Calculated properties

formula  symmetry  case  method  computed band gap [eV]  observed
Tl2LiKO2  Cm, #8  -  r2SCAN+D3(BJ)-ATM  1.66  -
BaMgSn2  Pnma  -  r²SCAN  0.00  -
URbI6  C2/m, #12  -  HSE  1.52  -
Na2GeTeO6  R-3  on the lattice of Na2TiTeO6  HSE  1.97  -
SnRh2Y2  Immm, #71  -  HSE  0.00  -
AgIr(SO4)2  C2/m  -  HSE  3.66  -
Pb2HfCaO6  F-43m, #216  -  LDA (VWN)  2.72  -
ZnCo2Ce  P63/mmc, #194  -  r²SCAN  0.00  -
TeSe2  R-3m, #166  -  GW (G0W0@HSE06)  0.51  -
ZrLi2F6  P-31m, #162  -  QSGW  13.08  -
MnSr2Ge2OS6  P-421m, #113  ferromagnetic order  HSE  3.08  MnSr2Ge2OS6 (tetragonal, P-421m): band gap 3.51 eV
AuGeP2O8  C2/m, #12  -  HSE  2.09  -